DFT results

tetragonal Ba2NF (I41/amd, no. 141); r2SCAN; per-atom electron population of the occupied Ba(5p) states 5.9; occupied Ba 5p band centre relative to the VBM -13.19 eV; per-atom electron population of the occupied N(2p) states 4.7; occupied N 2p band centre relative to the VBM -0.98 eV; per-atom electron population of the occupied F(2p) states 5.7; occupied F 2p band centre relative to the VBM -6.40 eV
orthorhombic YRhAl3 (Pnma, no. 62); r2SCAN; per-atom electron population of the occupied Y(4d) states 2.1; centre of gravity of the occupied Y 4d states with respect to the Fermi energy -2.11 eV; per-atom electron population of the occupied Rh(4d) states 8.5; centre of gravity of the occupied Rh 4d states with respect to the Fermi energy -3.25 eV; per-atom electron population of the occupied Al(3p) states 2.1; centre of gravity of the occupied Al 3p states with respect to the Fermi energy -3.21 eV
trigonal LiInSiF6 (P312, no. 149); r2SCAN; per-atom electron population of the occupied In(5s) states 1.9; occupied In 5s band centre relative to the VBM -0.74 eV; per-atom electron population of the occupied In(5p) states 0.3; occupied In 5p band centre relative to the VBM -4.75 eV; per-atom electron population of the occupied Si(3p) states 0.7; occupied Si 3p band centre relative to the VBM -6.56 eV
rhombohedral YCo3Si7 (R-3c, no. 167); r2SCAN; per-atom electron population of the occupied Y(4d) states 2.4; centre of gravity of the occupied Y 4d states with respect to the Fermi energy -4.10 eV; per-atom electron population of the occupied Co(3d) states 8.0; centre of gravity of the occupied Co 3d states with respect to the Fermi energy -2.69 eV; per-atom electron population of the occupied Si(3p) states 2.7; centre of gravity of the occupied Si 3p states with respect to the Fermi energy -5.16 eV
orthorhombic LuAu3 (Pmmn, no. 59); r2SCAN; per-atom electron population of the occupied Lu(5d) states 2.4; centre of gravity of the occupied Lu 5d states with respect to the Fermi energy -3.42 eV; per-atom electron population of the occupied Lu(4f) states 14; centre of gravity of the occupied Lu 4f states with respect to the Fermi energy -5.15 eV; per-atom electron population of the occupied Au(5d) states 9.6; centre of gravity of the occupied Au 5d states with respect to the Fermi energy -4.75 eV
orthorhombic Y3O4Br (Cmcm, no. 63); r2SCAN; per-atom electron population of the occupied Y(4d) states 1.2; occupied Y 4d band centre relative to the VBM -1.97 eV; per-atom electron population of the occupied O(2p) states 4.9; occupied O 2p band centre relative to the VBM -1.39 eV; per-atom electron population of the occupied Br(4p) states 5.4; occupied Br 4p band centre relative to the VBM -1.75 eV
CoS (P4/nmm); r²SCAN+rVV10; per-atom electron population of the occupied Co(3d) states 7.8; centre of gravity of the occupied Co 3d states with respect to the Fermi energy -2.43 eV; per-atom electron population of the occupied S(3p) states 4.4; centre of gravity of the occupied S 3p states with respect to the Fermi energy -5.35 eV
trigonal Li3ErAs2 (P-3m1, no. 164); r2SCAN; per-atom electron population of the occupied Er(5d) states 2.0; per-atom electron population of the occupied As(4s) states 1.6; occupied As 4s band centre relative to the VBM -10.62 eV; per-atom electron population of the occupied As(4p) states 4.5; occupied As 4p band centre relative to the VBM -2.54 eV
hexagonal lithium niobite (P63/mmc, no. 194); r2SCAN; per-atom electron population of the occupied Nb(4d) states 3.3; occupied Nb 4d band centre relative to the VBM -3.83 eV; per-atom electron population of the occupied O(2p) states 5.0; occupied O 2p band centre relative to the VBM -5.64 eV
orthorhombic TlPdPaSe3 (Cmcm, no. 63); r²SCAN+rVV10; per-atom electron population of the occupied Tl(6s) states 1.9; occupied Tl 6s band centre relative to the VBM -4.89 eV; per-atom electron population of the occupied Tl(6p) states 0.9; per-atom electron population of the occupied Pd(4d) states 9.2; occupied Pd 4d band centre relative to the VBM -2.41 eV; per-atom electron population of the occupied Pa(6d) states 2.8
K2LiGaBi2 (Ibam); r²SCAN+rVV10; per-atom electron population of the occupied K(3p) states 6.0; occupied K 3p band centre relative to the VBM -14.99 eV; per-atom electron population of the occupied Ga(4s) states 1.2; occupied Ga 4s band centre relative to the VBM -6.19 eV; per-atom electron population of the occupied Ga(4p) states 2.0; per-atom electron population of the occupied Bi(6s) states 1.7
tetragonal La2Cu3Zn4Al (P-4m2, no. 115); r2SCAN; per-atom electron population of the occupied La(5d) states 2.6; centre of gravity of the occupied La 5d states with respect to the Fermi energy -2.13 eV; per-atom electron population of the occupied La(4f) states 0.2; centre of gravity of the occupied La 4f states with respect to the Fermi energy -1.53 eV; per-atom electron population of the occupied Cu(3d) states 9.8; centre of gravity of the occupied Cu 3d states with respect to the Fermi energy -3.11 eV
triclinic C10H10Cl2N2Si (P-1, no. 2); r²SCAN+rVV10; per-atom electron population of the occupied C(2p) states 2.8; occupied C 2p band centre relative to the VBM -5.00 eV; per-atom electron population of the occupied Cl(3p) states 5.5; occupied Cl 3p band centre relative to the VBM -1.12 eV
orthorhombic Sr2Zn2Si3 (Cmcm, no. 63); r2SCAN; per-atom electron population of the occupied Zn(3d) states 10; centre of gravity of the occupied Zn 3d states with respect to the Fermi energy -8.02 eV; per-atom electron population of the occupied Si(3p) states 3.7; centre of gravity of the occupied Si 3p states with respect to the Fermi energy -3.08 eV
monoclinic PbCdSn2Br8 (P2/m, no. 10); r²SCAN+rVV10; per-atom electron population of the occupied Pb(6s) states 2.0; occupied Pb 6s band centre relative to the VBM -7.06 eV; per-atom electron population of the occupied Pb(6p) states 1.4; per-atom electron population of the occupied Cd(4d) states 10; occupied Cd 4d band centre relative to the VBM -8.17 eV; per-atom electron population of the occupied Sn(5s) states 2.0
cubic NbVMn2 (Fm-3m, no. 225); r2SCAN; per-atom electron population of the occupied Nb(4d) states 4.5; centre of gravity of the occupied Nb 4d states with respect to the Fermi energy -2.46 eV; per-atom electron population of the occupied V(3d) states 3.8; centre of gravity of the occupied V 3d states with respect to the Fermi energy -1.89 eV; per-atom electron population of the occupied Mn(3d) states 5.8; centre of gravity of the occupied Mn 3d states with respect to the Fermi energy -2.30 eV